Computed values

Task: estimate the DFT (r2SCAN) result for Ga2RuY2 [C2/m, No. 12].
Answer: energy above hull 12 meV/atom, cohesive energy 4.70 eV/atom, states at Fermi level 0.66 per eV per atom, unenhanced Sommerfeld coefficient 7.75 mJ/(mol K²) and density 6.60 g/cm³

Q: What does r²SCAN+rVV10 give for amorphous 79.5SiO2–15.1B2O3–5.4Li2O (mol%) (remark: a learned potential made the glass; the cells have voids)?
A: The vibrational entropy at 300 K is 1.71 k_B per atom and the zero-point energy is 109 meV/atom.